DFT results

When YMoN3 (C2/c) is calculated with r2SCAN, the Raman shift of the strongest line is 971 cm-1, the integrated intensity of the strongest Raman line as a percentage of the total is 36, the absolute Raman scattering efficiency of the strongest line is 3100 ×10⁻⁹ per cm per sr, the Raman efficiency summed over all modes is 8700 ×10⁻⁹ per cm per sr and the mean optical dielectric constant is 7.18.

When PuBr3-type dysprosium(III) chloride is calculated with r2SCAN+rVV10 and r2SCAN, the Raman shift of the strongest line is 261 cm-1, the integrated intensity of the strongest Raman line as a percentage of the total is 70, the absolute Raman scattering efficiency of the strongest line is 140 ×10⁻⁹ per cm per sr, the Raman efficiency summed over all modes is 210 ×10⁻⁹ per cm per sr and the mean optical dielectric constant is 3.59.

We ran r2SCAN on double perovskite NaLa2TaO6 and found that its Raman shift of the strongest line is 430 cm-1, its integrated intensity of the strongest Raman line as a percentage of the total is 11, its absolute Raman scattering efficiency of the strongest line is 76 ×10⁻⁹ per cm per sr, its Raman efficiency summed over all modes is 670 ×10⁻⁹ per cm per sr and its mean optical dielectric constant is 4.20.

We ran r2SCAN+rVV10 and r2SCAN on Y3AlSe6 (#36) and found that its Raman shift of the strongest line is 176 cm-1, its integrated intensity of the strongest Raman line as a percentage of the total is 11, its absolute Raman scattering efficiency of the strongest line is 250 ×10⁻⁹ per cm per sr, its Raman efficiency summed over all modes is 2300 ×10⁻⁹ per cm per sr and its mean optical dielectric constant is 6.64.

We ran r2SCAN on Nowotny–Juza lithium zinc phosphide and found that its Raman shift of the strongest line is 377 cm-1, its integrated intensity of the strongest Raman line as a percentage of the total is 70, its absolute Raman scattering efficiency of the strongest line is 660 ×10⁻⁹ per cm per sr, its Raman efficiency summed over all modes is 950 ×10⁻⁹ per cm per sr and its mean optical dielectric constant is 8.75.

When BaNbO2N (P4mm) is calculated with r2SCAN, the Raman shift of the strongest line is 311 cm-1, the integrated intensity of the strongest Raman line as a percentage of the total is 31, the absolute Raman scattering efficiency of the strongest line is 1000 ×10⁻⁹ per cm per sr, the Raman efficiency summed over all modes is 3400 ×10⁻⁹ per cm per sr and the mean optical dielectric constant is 5.36.

We ran r2SCAN on MgCdZn2S4 (#121) and found that its Raman shift of the strongest line is 96 cm-1, its integrated intensity of the strongest Raman line as a percentage of the total is 24, its absolute Raman scattering efficiency of the strongest line is 41 ×10⁻⁹ per cm per sr, its Raman efficiency summed over all modes is 170 ×10⁻⁹ per cm per sr and its mean optical dielectric constant is 4.97.

When B-type Sc2O3 (C2/m) is calculated with r2SCAN, the Raman shift of the strongest line is 199 cm-1, the integrated intensity of the strongest Raman line as a percentage of the total is 13, the absolute Raman scattering efficiency of the strongest line is 88 ×10⁻⁹ per cm per sr, the Raman efficiency summed over all modes is 690 ×10⁻⁹ per cm per sr and the mean optical dielectric constant is 4.63. Experimentally, Sc2O3 (Ia-3) has an electronic permittivity of 3.96 (square of refractive index).

We ran r2SCAN+rVV10 and r2SCAN on CsErSiS4 (#19) and found that its Raman shift of the strongest line is 409 cm-1, its integrated intensity of the strongest Raman line as a percentage of the total is 40, its absolute Raman scattering efficiency of the strongest line is 340 ×10⁻⁹ per cm per sr, its Raman efficiency summed over all modes is 860 ×10⁻⁹ per cm per sr and its mean optical dielectric constant is 4.33.

When WC-type molybdenum mononitride (#187) is calculated with r2SCAN, the Raman shift of the strongest line is 506 cm-1.

When SiNF (#31) is calculated with r2SCAN+rVV10 and r2SCAN, the Raman shift of the strongest line is 328 cm-1, the integrated intensity of the strongest Raman line as a percentage of the total is 50, the absolute Raman scattering efficiency of the strongest line is 37 ×10⁻⁹ per cm per sr, the Raman efficiency summed over all modes is 73 ×10⁻⁹ per cm per sr and the mean optical dielectric constant is 2.84.

When K2Se3 (potassium triselenide) (#36) is calculated with r2SCAN+rVV10 and r2SCAN, the Raman shift of the strongest line is 241 cm-1, the integrated intensity of the strongest Raman line as a percentage of the total is 38, the absolute Raman scattering efficiency of the strongest line is 31000 ×10⁻⁹ per cm per sr, the Raman efficiency summed over all modes is 82000 ×10⁻⁹ per cm per sr and the mean optical dielectric constant is 5.76.